Computed values

When Rh4Co5 (I4/mmm) is calculated with PET-OMat-S (machine-learned potential), the unit cell volume (18 atoms) is 222.5 Å³.
When CuAgZnSnS4 (I-4) is calculated with MS1, the unit-cell volume is 344.9 Å³ and the number of atoms in the cell is 16.
We ran DFT (PBEsol) on MgAs2O5 (Cmcm) and found that its cell volume V is 379.0 Å³ and its number of formula units Z is 4.
We ran TM on BaNi3Cu2 (P6/mmm) and found that its conventional cell volume is 89.68 Å³ and its number of atoms in the cell is 6.
We ran GFN1-xTB (tight binding) on zinc-blende SiGe and found that its unit cell volume is 185.1 Å³ and its number of formula units Z is 4.
We ran DFT (r2SCAN) on Ti3Mn4P4 (Immm) and found that its volume of the conventional unit cell is 287.8 Å³ and its number of atoms in the cell is 22.
When cubic BaF2 (Fm-3m) is calculated with MACE-MPA-0 (a learned potential that was trained on PBE), at its own relaxed structure and not DFT's, the volume of the unit cell is 250.2 Å³, the number of atoms in the cell is 12 and the volume per atom is 20.85 Å³.
We ran hybrid DFT (HSE06) on α-Al2O3 (R-3c) and found that its conventional cell volume (hexagonal axes, 30 atoms) is 254.1 Å³.
When CaPt (Cmcm) is calculated with DFT (r2SCAN), the cell volume V is 182.0 Å³ and the number of atoms in the cell is 8.
When La3Si2CO9F3 (Amm2) is calculated with SevenNet-l3i5 (machine-learned potential), the unit cell volume (36 atoms) is 487.3 Å³.
When KScTe2 (R-3m) is calculated with r²SCAN+rVV10, the volume of the unit cell (hexagonal axes) is 383.3 Å³ and the number of formula units Z is 3.
We ran MACE-MPA-0 (machine-learned potential) on GeGa2Te4 (I-4m2) and found that its conventional cell volume is 393.7 Å³ and its number of atoms in the cell is 14.
When CdMgSSe (Pmn21) is calculated with PET-OMat-S (machine-learned potential), the unit cell volume is 211.8 Å³, the number of formula units Z is 2 and the volume per atom is 26.47 Å³.
We ran WC on La3Sb2Se (P-3m1) and found that its unit-cell volume (6 atoms) is 190.5 Å³.
When tetragonal CaTiO3 is calculated with DFT (PBEsol), the unit cell volume (20 atoms) is 221.8 Å³.
When CaAl4 (I4/mmm) is calculated with DFT (r2SCAN), the unit cell volume is 209.5 Å³ and the number of atoms in the cell is 10.
When BeAgVO4 (I-4) is calculated with DFT (r2SCAN), the conventional cell volume is 181.0 Å³ and the number of atoms in the cell is 14.
When Zn4SiGe3N8 (P1) is calculated with MACE-MPA-0 (machine-learned potential), the volume of the conventional unit cell is 184.6 Å³, the number of atoms in the cell is 16 and the volume per atom is 11.54 Å³.
When SnGe3I8 (R-3m) is calculated with rVV10, the unit-cell volume (hexagonal axes) is 1361 Å³, the number of formula units Z is 3 and the volume per atom is 37.80 Å³.
We ran DFT (r2SCAN) on MgCd3S2Se2 (R-3m) and found that its cell volume V (hexagonal axes) is 503.6 Å³, its number of atoms in the cell is 24 and its volume per atom is 20.98 Å³.
We ran GFN1-xTB (tight binding) on Ga3AlN4 (P3m1) and found that its volume of the unit cell is 102.6 Å³ and its number of atoms in the cell is 8.
When Ba2Mg2Ag (C2/c) is calculated with DFT (r2SCAN), the cell volume V is 707.8 Å³ and the number of formula units Z is 4.
We ran r²SCAN+U+rVV10 on NbWCl6 (C2) and found that its conventional cell volume is 371.0 Å³ and its number of formula units Z is 2.
We ran DFT (r2SCAN) on MgLaPd2Al (I-4m2) and found that its cell volume is 205.8 Å³ and its number of formula units Z is 2.
We ran DFT (r2SCAN) on In4P2NSb (Pmm2) and found that its conventional cell volume (Z = 1) is 197.2 Å³.
When VP4 (C2/c) is calculated with DFT (r2SCAN), the volume of the unit cell is 331.2 Å³ and the number of formula units Z is 4.
When CdZnSe2 (P-4m2) is calculated with PET-MAD-S 1.6 (machine-learned potential), the unit cell volume (4 atoms) is 102.5 Å³ and the volume per atom is 25.63 Å³.
When WRuCo2 (I-4m2) is calculated with hybrid DFT (HSE06) (remark: doubtful), the unit cell volume (Z = 2) is 104.3 Å³.
When MgMnWBr7 (P2/c) is calculated with r²SCAN+U+rVV10, the unit-cell volume (20 atoms) is 642.0 Å³.
We ran DFT (r2SCAN) on hexagonal elpasolite Cs2NaAlF6 and found that its conventional cell volume (hexagonal axes, Z = 6) is 980.4 Å³.
We ran DFT (r2SCAN) on NaBTeO5 (C2/c) and found that its unit cell volume is 325.4 Å³ and its number of formula units Z is 4.
When full-Heusler Li2NaSb is calculated with DFT-LDA, the conventional cell volume (Z = 4) is 294.0 Å³.